Ti3ZrC4 (Pm-3m) by PET-OMAD-S (machine-learned potential) -> transverse speed of sound in a polycrystal 5.107 km/s, elastic Debye temperature 764.7 K
MgSe (Cm), nonmagnetic calculation by r²SCAN+rVV10 -> density 3.54 g/cm³, cohesive energy 3.64 eV/atom [experiment: MgSe (phase not stated): density = 4.21 g/cm³, cohesive energy = 662 kJ/mol (heats of formation)]
V7B6S6 (P-31m) by GGA-PBE -> density 4.53 g/cm³, energy above competing phases 26 meV/atom, cohesive energy 5.78 eV/atom, states at Fermi level 0.38 per eV per atom
orthorhombic RuScSi by r²SCAN -> density 6.04 g/cm³, energy above competing phases 32 meV/atom, cohesive energy 5.93 eV/atom, states at Fermi level 0.81 per eV per atom